Calculated properties

HSE06 predicts that BiCa2SrN3 (C2/m, #12) has a unit cell volume (28 atoms) of 598.9 Å³ and a volume per atom of 21.39 Å³. GAM predicts that NiCoHfSi2 (I-4m2, #119) has a unit cell volume (10 atoms) of 128.2 Å³. PBEsol predicts that CuZrGe (I4/mmm, #139) has a unit cell volume of 191.4 Å³ and a number of formula units Z of 4. SevenNet-0 (machine-learned potential) predicts that CaPbZr2O6 (P4/mmm) has a unit cell volume (Z = 1) of 146.2 Å³. r2SCAN gives PbSnAlNaO6 (R3, #146) a unit cell volume (hexagonal axes, 30 atoms) of 351.7 Å³. PBE gives Ga2NAs (P-4m2, #115) a unit cell volume (4 atoms) of 69.17 Å³ and a volume per atom of 17.29 Å³. r2SCAN+D3(BJ)-ATM predicts that AlIn2N3 (Cm, #8) has a unit cell volume (24 atoms) of 325.7 Å³. r2SCAN predicts that Sn2PbSrO6 (P4/mmm, #123) has a unit cell volume (10 atoms) of 135.2 Å³. r2SCAN+rVV10 predicts that InPaBr6 (C2/m) has a unit cell volume (16 atoms) of 586.1 Å³. HSE06 predicts that Cu3Al (R-3m, #166) has a unit cell volume (hexagonal axes, Z = 3) of 149.8 Å³. r2SCANh gives MgZn2Be2Se5 (C2) a unit cell volume of 418.0 Å³ and a number of atoms in the cell of 20. LDA predicts that Na2Cs2PBr (P4mm, #99) has a unit cell volume of 190.6 Å³, a number of atoms in the cell of 6 and a volume per atom of 31.77 Å³. PBE gives Zr4Ni5Sn4 (R3m) a unit cell volume (hexagonal axes) of 714.1 Å³ and a number of formula units Z of 3. r2SCAN predicts that magnesium germanium nitride (P3m1, #156) has a unit cell volume (Z = 1) of 47.75 Å³. r2SCAN predicts that AuBa2 (Fm-3m, #225) has a unit cell volume (12 atoms) of 498.7 Å³. PBEsol predicts that SrAuPb2Ge (I4mm) has a unit cell volume of 269.6 Å³ and a number of formula units Z of 2.